CsNiCl<sub>3</sub> in P6<sub>3</sub>/mmc, No. 194 by r²SCAN+U+rVV10 → in-plane electron effective mass m*<sub>ab</sub> 11 mₑ, conduction-band effective mass along c 24 mₑ
BaSr<sub>6</sub> in P-1, No. 2 by DFT-r2SCAN → cohesive energy 1.84 eV/atom, theoretical density 2.71 g/cm3
bilayer with BiBrTe on top of bismuth oxybromide by r²SCAN+rVV10 with HSE06 band edges (remark: this method failed a lab check: barrier for holes) → valence band offset E<sub>v</sub>(BiOBr) − E<sub>v</sub>(BiBrTe) -2.022 eV
CaMg<sub>2</sub>Bi<sub>2</sub> in P-3m1, No. 164 by r²SCAN+rVV10 and r²SCAN → frequency of the strongest IR mode 205 cm^-1, I<sub>IR</sub> of the strongest band 654 km/mol, total infrared intensity 1441 km/mol, highest polar longitudinal optical phonon frequency 248 cm^-1
HfAg<sub>3</sub> in P4/nmm, No. 129 by DFT-r2SCAN → density of states at the Fermi energy including spin-orbit interaction 0.39 per eV per atom
Sr<sub>2</sub>SeF<sub>2</sub> in I4/mmm, No. 139 by DFT-r2SCAN → V<sub>zz</sub> at the F nucleus 1.20 ×10²¹ V/m², EFG asymmetry parameter η at the F site 0.00
Fe<sub>3</sub>Co<sub>4</sub>Si(001) surface in I4/mmm, No. 139, terminated by half a plane of FeSi over 2 Co by DFT-r2SCAN → mean of the two principal surface stresses (tension positive) 2.7 N/m
Cs<sub>4</sub>Pu<sub>3</sub>O<sub>10</sub> in Amm2, No. 38 by r²SCAN shifted to the HSE06 gap → static refractive index n(0) 2.19, high-frequency dielectric constant 4.78, real part of the complex refractive index at 589 nm 2.42, static electronic birefringence 0.079, 589 nm birefringence 0.186, energy at which direct absorption first reaches 1 per micrometre 2.19 eV
Li<sub>2</sub>NiO<sub>3</sub> in C2/m, No. 12 by r²SCAN+U → V/N 7.9 Å^3/atom
KSn4(PO4)3 in R3c, at 300 K by DFT-r2SCAN → median phonon group velocity (heat-carrying modes) 1.6 km/s
Sn2SeSO10 in C2, at 6 GPa by TASK → theoretical direct band gap 4.141 eV
TaNi<sub>2</sub>Si<sub>2</sub> in I4/mmm, No. 139, lattice parameters set to HfNi<sub>2</sub>Si<sub>2</sub> values by DFT-PBEsol → electronic DOS in a window of about ±0.2 eV centered on the Fermi energy 0.457 states/eV per atom
Li<sub>2</sub>SnSe<sub>3</sub> in Cc, No. 9, holes by HSE06 + SOC → highest power factor normalised by the relaxation time at 300 K 4.9 ×10¹⁰ W/(m K² s), highest power factor normalised by the relaxation time at 600 K 14 ×10¹⁰ W/(m K² s), highest power factor normalised by the relaxation time at 900 K 21 ×10¹⁰ W/(m K² s)
α-MnAs by rVV10 → formation enthalpy -0.14 eV/atom [experimental value: formation enthalpy -56.9 kJ/mol (298.15 K)]
Ru<sub>3</sub>Pt/a-ZrO<sub>2</sub> stack by DFT-r2SCAN (remark: a learned potential made the glass) → work function of the separated electrode 4.70 eV, W<sub>sep</sub> (unrelaxed) 1.89 J m-2
SrInAlTe<sub>4</sub> in P4/nbm, No. 125 by r²SCAN+rVV10 → K<sub>0</sub> 27 GPa